Compound & Symmetry & Theory & Remark & Result \\
\hline
TiNbCN & R3m & PET-OMAD-S (machine-learned potential) & - & unit cell volume (hexagonal axes) 122.5 Å³; number of atoms in the cell 12 \\
tetragonal SrMg$_2$Tl & #123 & PET-MAD-S 1.6 (machine-learned potential) & doubtful: it relaxed to a cell whose proportions differ from the given one's by over 8% & unit cell volume (4 atoms) 117.0 Å³ \\
orthorhombic Bi2Se3 & Pnma & GFN1-xTB (tight binding) & - & unit cell volume (20 atoms) 503.0 Å³ \\
NbSiC2 & P3m1 & r2SCAN meta-GGA & - & unit cell volume (8 atoms) 97.97 Å³ \\
Co3Ni2Si10 & C2/m & PET-OMat-S (machine-learned potential) & - & unit cell volume 386.8 Å³; number of atoms in the cell 30 \\
monoclinic ordered Y$_2$NBr$_{0.5}$Cl$_{2.5}$ & #8 & r2SCAN+D3(BJ)-ATM & - & unit cell volume 545.8 Å³; number of atoms in the cell 24 \\
Cs5H3F2 & C2/m & GGA-PBEsol & - & unit cell volume (20 atoms) 570.7 Å³; volume per atom 28.54 Å³ \\
monoclinic Si$_3$Ge$_5$ & #8 & GGA-PBEsol & - & unit cell volume 348.4 Å³; number of formula units Z 2 \\
SrAu2Al2 & I4/mmm & GGA-PBEsol & - & unit cell volume 210.3 Å³; number of formula units Z 2 \\
InGaAl2Sb4 & I-42m & GGA-PBEsol & - & unit cell volume 485.2 Å³; number of formula units Z 2 \\
monoclinic Nb$_3$MoS$_8$ & #8 & PBE+D3(BJ) & - & unit cell volume 433.4 Å³; number of atoms in the cell 24; volume per atom 18.06 Å³ \\
tetragonal LaOCl & #129 & LAK & - & unit cell volume 121.0 Å³; number of formula units Z 2 \\
monoclinic AsSe$_2$ & #12 & HSE06+D3(BJ) & - & unit cell volume (Z = 4) 283.9 Å³ \\
monoclinic ordered Hg$_{0.5}$Zn$_{0.5}$S$_{0.5}$Se$_{0.5}$ & #6 & r2SCAN meta-GGA & - & unit cell volume 193.4 Å³; number of atoms in the cell 8 \\
tetragonal LaY$_2$In$_9$ & #123 & r2SCAN meta-GGA & - & unit cell volume (12 atoms) 304.8 Å³ \\
RuFeP4 & P2/m & GGA-PBEsol & - & unit cell volume 79.95 Å³; number of atoms in the cell 6 \\
Co8N & Fm-3m & r2SCAN meta-GGA & - & unit cell volume (Z = 4) 369.1 Å³ \\
trigonal Fe$_7$GaAl$_4$ & #164 & GGA-PBEsol & - & unit cell volume (12 atoms) 142.8 Å³; volume per atom 11.90 Å³ \\
orthorhombic BeSe & #53 & r2SCANh & - & unit cell volume 841.4 Å³; number of atoms in the cell 48 \\
orthorhombic Ti$_3$Rh$_2$Si$_3$ & #63 & r2SCAN meta-GGA & - & unit cell volume (Z = 4) 470.1 Å³; volume per atom 14.69 Å³ \\
antiperovskite Sr3PbO & Pm-3m & GGA-PBEsol & - & unit cell volume 133.9 Å³; number of formula units Z 1 \\
Ga2Al3PSb2As2 & C2 & GGA-PBEsol & doubtful: it relaxed to a cell whose proportions differ from the given one's by over 8% & unit cell volume 983.2 Å³; number of atoms in the cell 40 \\
hexagonal InAlO$_3$ & #194 & PET-OMat-S (machine-learned potential) & - & unit cell volume 112.4 Å³; number of formula units Z 2 \\
tetragonal ScTi$_4$Rh$_5$ & #123 & GGA-PBEsol & - & unit cell volume (10 atoms) 148.1 Å³ \\
HoTaOs2 & Fm-3m & GGA-PBE & - & unit cell volume 280.5 Å³; number of formula units Z 4; volume per atom 17.53 Å³ \\
monoclinic Pb$_4$BiSbBr$_2$ & #10 & PET-OMat-S (machine-learned potential) & - & unit cell volume (Z = 1) 282.2 Å³ \\
orthorhombic Cu$_2$Au$_7$Al$_2$ & #71 & r2SCAN meta-GGA & - & unit cell volume 358.8 Å³; number of atoms in the cell 22 \\
δ-NiIn & #221 & PET-OMAD-S (machine-learned potential) & - & unit cell volume 29.83 Å³; number of formula units Z 1; volume per atom 14.92 Å³ \\
Cs3AuTe2 & R-3c & r2SCAN+rVV10 & - & unit cell volume (hexagonal axes) 1824 Å³; number of formula units Z 6 \\
La2AlGaO6 & P4/mmm & MACE-MPA-0 (machine-learned potential) & - & unit cell volume (10 atoms) 115.4 Å³ \\
CrVO$_4$-III & - & r2SCAN meta-GGA & - & unit cell volume 274.6 Å³; number of atoms in the cell 24; volume per atom 11.44 Å³ \\
cubic CoGe$_2$ & #225 & SG4 & - & unit cell volume 173.7 Å³; number of atoms in the cell 12 \\